Within HSEsol, NdB$_{6}$ (No. 221) is found to have a volume of the unit cell of 69.02 Å³ and a number of atoms in the cell of 7.
Mg2TiO4 (R3m) was studied in DFT (r2SCAN), where its volume of the unit cell (hexagonal axes) equals 449.0 Å³ and its number of formula units Z equals 6.
Within DFT (r2SCAN), Ti6InAl5 (Immm) is found to have a cell volume of 397.2 Å³ and a number of atoms in the cell of 24.
NaMnF3 (Pnma) was studied in r2SCAN+U, where its conventional cell volume equals 252.6 Å³, its number of formula units Z equals 4 and its volume per atom equals 12.63 Å³.
HfZr26P27 (Fm-3m) was studied in DFT (r2SCAN), where its cell volume (216 atoms) equals 3996 Å³.
Within MACE-MPA-0 (machine-learned potential), La2GaAlO6 (R-3) is found to have a unit cell volume (hexagonal axes, 30 atoms) of 349.3 Å³.
CuMoCl4 (R-3) was studied in r2SCAN+rVV10, where its cell volume V (hexagonal axes) equals 1317 Å³ and its number of formula units Z equals 9.
Within DFT (r2SCAN), Zr$_{2}$TiAg$_{3}$ (No. 123) is found to have a volume of the conventional unit cell (6 atoms) of 112.4 Å³.